Computed values

We ran PET-OMat-S (machine-learned potential) on IrPdSc₂ [Cmmm] and found that its conventional cell volume (Z = 2) is 140.3 Å³.
When AgAuCuPSe₄ [I4̄] is calculated with LDA, the unit cell volume (Z = 2) is 351.9 Å³.